DFT results

formula; space group; functional; remark; net magnetic moment [μB per formula unit]
trigonal Ta2WSe2S4; P3m1, #156; r2SCAN+rVV10; -; 1.29
cubic MnCoNiGe; F-43m, #216; DFT (r2SCAN); -; 5.97
orthorhombic Ni4GeAs; Pnma, #62; DFT (r2SCAN); -; 0.00
rhombohedral Hf2Mo3Re; R-3m, #166; DFT (PBE); -; 0.00
Tl4IrO4; C2/m; vdW-DF-C09; another spin order may be lower; 2.47
TiCd2; P6/mmm; MS2; other calculations of this phase find no net moment; 0.80
orthorhombic LiCu3O2; Pccm, #49; hybrid DFT (HSE06); -; 0.00
cubic WBe2; Fd-3m, #227; DFT (r2SCAN); -; 0.00
orthorhombic Pd6B; Pmn21, #31; DFT (r2SCAN); -; 0.00
orthorhombic BaSi2; -; r2SCAN+rVV10; -; 0.00
cubic TiH3; Pm-3n, #223; DFT (r2SCAN); -; 0.00
tetragonal Li4IrH5; I4/m, #87; DFT (r2SCAN); -; 0.00